First-principles data

TiV3C3 (space group R3m)
functional: PET-MAD-S 1.6 (machine-learned potential)
unit cell volume (hexagonal axes): 213.4 Å³
number of formula units Z: 3
volume per atom: 10.16 Å³

Zn2GeSiN4 (space group P2_1)
functional: DFT-PBE
conventional cell volume: 178.2 Å³
number of atoms in the cell: 16

IrPt3Si2 (space group I-42d)
functional: DFT-r2SCAN
volume of the conventional unit cell (Z = 4): 362.9 Å³
volume per atom: 15.12 Å³

Zr3Pd4Bi4 (space group I-42m)
functional: DFT-r2SCAN
unit cell volume (22 atoms): 534.4 Å³

CaBeSi (space group P6_3/mmc)
functional: r²SCAN+rVV10
unit-cell volume (6 atoms): 113.2 Å³

SnGe2 (space group Pnnm)
functional: vdW-DF
volume of the conventional unit cell (6 atoms): 162.0 Å³
volume per atom: 27.00 Å³

Au2ScGaO4 (space group P-3m1)
functional: r²SCAN+D3(BJ)
cell volume (8 atoms): 102.0 Å³

Ni2Al3 (space group P6_3/mmc)
functional: DFT (LDA)
volume of the conventional unit cell: 140.8 Å³
number of formula units Z: 2